DFT results

Task: estimate the r2SCAN meta-GGA result for monoclinic Pb3ZnSe3Te in Pm, monoclinic.
Answer: volume of the conventional unit cell 278.8 Å³ and number of formula units Z 1

Q: What does r2SCAN meta-GGA give for orthorhombic YThO2N in Ibca, orthorhombic?
A: The unit cell volume (80 atoms) is 1327 Å³.

Task: estimate the HSE06 hybrid DFT result for tetragonal Ca4SbTe2Cl in I4/mmm, tetragonal.
Answer: unit cell volume (16 atoms) 502.2 Å³ and volume per atom 31.39 Å³

Task: estimate the DFT (PBEsol) result for monoclinic Nb2TaSiGe5 in C2, monoclinic.
Answer: unit-cell volume 280.7 Å³ and number of atoms in the cell 18

Q: What does r2SCAN+rVV10 give for layered double perovskite Cs4CdSb2Cl12?
A: The cell volume V (hexagonal axes, Z = 3) is 1788 Å³ and the volume per atom is 31.36 Å³.

Q: What does HSE06+D3 give for orthorhombic boron monosulfide in Fmm2, orthorhombic?
A: The unit cell volume is 218.9 Å³ and the number of formula units Z is 8.

Q: What does r2SCAN meta-GGA give for PdPtSb2 in P-3m1?
A: The unit-cell volume (4 atoms) is 83.24 Å³.

Q: What does r2SCAN+D3(BJ) give for MoBr6 in P-31m?
A: The volume of the conventional unit cell (7 atoms) is 202.6 Å³.

Q: What does r2SCAN+rVV10 give for triclinic NiCo2FeSe8 in P-1, triclinic?
A: The unit cell volume is 202.2 Å³, the number of formula units Z is 1 and the volume per atom is 16.85 Å³.

Q: What does Stillinger-Weber (force field) give for rhombohedral Cd2Hg3S3Se2 in R3m, rhombohedral?
A: The unit cell volume (hexagonal axes) is 784.7 Å³, the number of formula units Z is 3 and the volume per atom is 26.16 Å³.

Q: What does r2SCAN meta-GGA give for tetragonal TiAgAl2 in P4/mmm, tetragonal?
A: The cell volume (Z = 1) is 64.44 Å³ and the volume per atom is 16.11 Å³.

Q: What does PBE0 give for paralstonite barium calcium carbonate?
A: The volume of the conventional unit cell (30 atoms) is 404.7 Å³.

Q: What does DFT (PBE) give for tetragonal ordered AuCl0.5Br0.5 in I41md, tetragonal?
A: The cell volume (16 atoms) is 483.6 Å³.

Q: What does PET-MAD-S 1.6 (machine-learned potential) give for LiYS2 in R-3m?
A: The unit cell volume (hexagonal axes, 12 atoms) is 245.0 Å³.

Task: estimate the AM05 result for tetragonal Cs2GeCl4Br2 in I4/mmm, tetragonal.
Answer: unit-cell volume (Z = 2) 591.0 Å³ and volume per atom 32.83 Å³

Task: estimate the DFT (PBEsol) result for orthorhombic BaTiMnP2O in Pmmm, orthorhombic.
Answer: unit cell volume 103.7 Å³ and number of atoms in the cell 6

Task: estimate the DFT-LDA result for cubic Ni2AgGe in Fm-3m, cubic.
Answer: conventional cell volume 198.3 Å³ and number of formula units Z 4

Task: estimate the DFT (PBE) result for fluorite-type magnesium fluoride.
Answer: unit cell volume 124.9 Å³ and number of formula units Z 4

Task: estimate the r2SCAN meta-GGA result for Ti3Mo5 in Amm2.
Answer: unit cell volume (Z = 2) 252.7 Å³

Task: estimate the DFT (PBEsol) result for tetragonal thorium oxytelluride in P4/nmm, tetragonal.
Answer: unit cell volume (6 atoms) 126.1 Å³

Q: What does DFT-LDA give for monoclinic CdHgZn2Se4 in Pm, monoclinic?
A: The cell volume is 197.6 Å³, the number of formula units Z is 1 and the volume per atom is 24.70 Å³.

Q: What does PET-OMat-S (machine-learned potential) give for triclinic Cu4ZnAl in P-1, triclinic?
A: The unit cell volume (Z = 1) is 75.64 Å³.

Q: What does r2SCAN meta-GGA give for monoclinic RbBeH3 in P21/c, monoclinic?
A: The conventional cell volume is 304.6 Å³ and the number of atoms in the cell is 20.

Q: What does r2SCAN+rVV10 give for hexagonal PbSb in P6/mmm, hexagonal?
A: The conventional cell volume is 60.04 Å³, the number of formula units Z is 1 and the volume per atom is 30.02 Å³.